rhombohedral CdHg2Zn2Se5(11-20) surface (space group R3m), thickness t = 8.4 Å | r²SCAN | surface energy σ 0.24 J/m2
orthorhombic ZrSn2(001) surface (space group Fddd) | r²SCAN | surface energy σ 1.31 J/m2
cubic SiO2(110) surface (space group Im-3m) | r²SCAN | surface energy σ 1.18 J/m2 [expt.: SiO2 (phase not stated): mean surface energy = 0.307 J/m² (silica)]
tetragonal WAl(001) surface (space group P4/nmm), thickness t = 11.6 Å | rev-vdW-DF2 (remark: doubtful: it includes the strain energy of another functional's geometry) | surface energy σ 1.47 J/m2
tetragonal MnCo8(211) surface (space group I4/mmm) | r²SCAN | surface energy σ 2.58 J/m2
hexagonal CaAuSb(10-10) surface (space group P63mc), terminated by AuSb over 2 Ca | r²SCAN | surface energy σ 0.87 J/m2
orthorhombic MnFe4(013) surface (space group Fmmm) | r²SCAN | surface energy σ 2.12 J/m2
ZnGaAl2 (space group R3m), (0001) surface | r2SCAN+rVV10 | surface energy σ 0.80 J/m2
hexagonal CaSiTeO6(11-24) surface (space group P-6c2) | r²SCAN | surface energy σ 1.14 J/m2
trigonal SrPtPdO6(11-20) surface (space group P312), thickness t = 7.8 Å | r²SCAN | surface energy σ 1.37 J/m2
trigonal Ca2ZnO3(10-13) surface (space group P-3m1) | r²SCAN | surface energy σ 0.89 J/m2
TlSe-type In0.5Ga0.5Te(100) surface, thickness t = 4.1 Å | PET-OMat-S (machine-learned potential) | surface energy σ 0.16 J/m2
orthorhombic ordered Ta0.5Nb0.5W3(010) surface (space group Imm2), thickness t = 4.5 Å | r²SCAN | surface energy σ 3.24 J/m2
pyrochlore La2Ti2O7(331) surface | r2SCAN+rVV10 | surface energy σ 1.22 J/m2
cubic ThPtGe(100) surface (space group F-43m) | r²SCAN (remark: may be polar) | surface energy σ 1.37 J/m2
cubic Li2AgSb(331) surface (space group F-43m) | r2SCAN+rVV10 (remark: may be polar) | surface energy σ 0.69 J/m2
monoclinic GaAl4PAs4(010) surface (space group Cm), thickness t = 8.0 Å | LDA (remark: doubtful: it includes the strain energy of another functional's geometry) | surface energy σ 0.91 J/m2
tetragonal Y3Au2In(103) surface (space group P4/mmm), terminated by Y over YAu2In | r²SCAN | surface energy σ 1.01 J/m2
tetragonal NbRh(101) surface (space group P4/mmm), thickness t = 4.6 Å | HSE12s+SOC (remark: doubtful: it includes the strain energy of another functional's geometry) | surface energy σ 2.33 J/m2
wurtzite BP(11-20) surface | r²SCAN | surface energy σ 1.73 J/m2
orthorhombic BSBr(100) surface (space group P212121) | r2SCAN+rVV10 | surface energy σ 0.13 J/m2
hexagonal ZrPt3(0001) surface, thickness t = 6.9 Å | r²SCAN | surface energy σ 1.99 J/m2
Ti5Au2Al (space group I4/mmm), (100) surface, 6.0 Å film | EAM (force field) | surface energy σ 1.17 J/m2
orthorhombic Ca2RuSbO7(001) surface (space group Imma) | r²SCAN | surface energy σ 1.41 J/m2